Simulation summary

- Ti4Nb2C3Sb3 in C2/c: r2SCAN per-atom electron population of the occupied Ti(3d) states 2.9, DOS-weighted average of E − E_F over occupied Ti 3d states -2.52 eV, per-atom electron population of the occupied Nb(4d) states 4.2, DOS-weighted average of E − E_F over occupied Nb 4d states -3.14 eV, per-atom electron population of the occupied C(2p) states 3.3, DOS-weighted average of E − E_F over occupied C 2p states -3.81 eV
- FrAs4O6I in P6/mmm: r²SCAN+rVV10 per-atom electron population of the occupied I(5p) states 5.5, DOS-weighted average of E − E_VBM over occupied I 5p states -1.39 eV